Computed values

| formula | symmetry | case | method | ordering energy by a learned potential [meV per atom] |
|---|---|---|---|---|
| AlLiMgPd | F-43m | pair: Al Mg | a learned potential, in random cells that it relaxed and DFT didn't | 9 |